La₂Cu₄GeSbP₂ (I2₁2₁2₁) by GGA-PBEsol → unit cell volume 708.7 Å³, number of formula units Z 4